Calculated properties

compound	symmetry	theory	remark	result
rock salt gallium nitride	-	DFT-r2SCAN	-	unit cell volume (8 atoms) 74.99 Å³; volume per atom 9.374 Å³
In3AlTe6	Cm	DFT-r2SCAN	-	unit cell volume 824.8 Å³; number of formula units Z 2; volume per atom 41.24 Å³
VGaSe<sub>2</sub>	R-3m, No. 166	DFT-r2SCAN	-	volume of the unit cell (hexagonal axes, 12 atoms) 251.8 Å³; volume per atom 20.98 Å³
AgPbBiF<sub>8</sub>	I-4, No. 82	DFT-r2SCAN	-	cell volume V (22 atoms) 343.6 Å³; volume per atom 15.62 Å³
Pt<sub>4</sub>In<sub>3</sub>Ga	I4/mmm, No. 139	optPBE-vdW	-	cell volume V 285.8 Å³; number of formula units Z 2
HfTi<sub>3</sub>CN<sub>3</sub>	Pm-3m, No. 221	DFT (LDA)	-	volume of the unit cell (8 atoms) 78.74 Å³; volume per atom 9.843 Å³
LiSbTeO<sub>6</sub>	P312, No. 149	optB86b-vdW	-	conventional cell volume (9 atoms) 111.1 Å³
Lu<sub>15</sub>NiScTi<sub>7</sub>O<sub>40</sub>	P1, No. 1	DFT-r2SCAN	-	volume of the conventional unit cell (Z = 1) 880.0 Å³
ordered Zn<sub>0.5</sub>Mg<sub>0.5</sub>Se<sub>0.25</sub>Te<sub>0.75</sub>	R3m, No. 160	AM05	-	cell volume (hexagonal axes) 700.5 Å³; number of atoms in the cell 24
NaZnSn	P63/mmc	SevenNet-0 (machine-learned potential)	doubtful: it relaxed to a cell whose proportions differ from the given one's by over 8%	cell volume V (6 atoms) 135.3 Å³
KCu<sub>2</sub>Cl<sub>4</sub>F	P2<sub>1</sub>/m, No. 11	DFT-r2SCAN	-	cell volume 341.8 Å³; number of atoms in the cell 16
PbSn<sub>2</sub>SSe<sub>2</sub>	I4/mmm, No. 139	PET-OMat-S (machine-learned potential)	-	volume of the unit cell 330.7 Å³; number of atoms in the cell 12
Na<sub>3</sub>AsO<sub>3</sub>S	R3c, No. 161	DFT-r2SCAN	-	unit cell volume (hexagonal axes, 48 atoms) 759.4 Å³; volume per atom 15.82 Å³
LaOs<sub>2</sub>GaCuC	P4mm, No. 99	DFT-PBEsol	-	cell volume V 92.40 Å³; number of atoms in the cell 6
PtCu<sub>3</sub>Al<sub>3</sub>	R3m, No. 160	DFT-PBEsol	-	cell volume (hexagonal axes) 288.0 Å³; number of atoms in the cell 21; volume per atom 13.72 Å³
Cd2SiGePAs3	P1	r²SCAN+D3(BJ)-ATM	-	unit-cell volume 188.6 Å³; number of formula units Z 1